Simulation summary

When SnIn2O5 [P-1] is calculated with r2SCAN+rVV10, the magnetic moment per formula unit is 0.00 μB.
When Fe2CrScC [P4/mmm] is calculated with GGA-PBEsol (remark: doubtful; another spin order may be lower), the net moment per formula unit is 2.33 μB.
We ran r2SCAN+rVV10 on GaCsI4 [F-43m] and found that its net moment is 0.00 μB/formula unit.
We ran r²SCAN on Pt3Pd2NiFe2 [Pmm2] and found that its total magnetic moment per formula unit is 9.80 μB.
When Be4AlO4N [P3m1] is calculated with r²SCAN, the net magnetic moment is 0.00 μB per formula unit.
When PbAg2Se3 [Cc] is calculated with r2SCAN+rVV10, the total magnetic moment per formula unit is 0.00 μB.
We ran HSE on orthorhombic-I HfO2 and found that its magnetic moment is 0.00 μB/formula unit.
When Sn3Ni2Sc3Li3 [I-4m2] is calculated with r²SCAN, the net moment is 0.00 μB/formula unit.
When BiHgSr [P6_3mc] is calculated with r²SCAN, the net magnetic moment is 0.00 μB per formula unit.
When alpha-ZrSi [Pnma] is calculated with r²SCAN, the magnetic moment is 0.00 μB/formula unit.
We ran HSE on NaKO [P-43m] and found that its net magnetic moment is 0.00 μB per formula unit.
We ran r²SCAN on MoNb8TiCu8Li2Cs20Te40 [C2] and found that its net magnetic moment is 0.00 μB/formula unit.
We ran revPBE on Fe4TeSeO12 [Cmmm] (remark: another spin order may be lower) and found that its total magnetic moment per formula unit is 5.51 μB.
When Ba2LaRuO6 [R-3] is calculated with r²SCAN, the total magnetic moment is 0.00 μB/formula unit.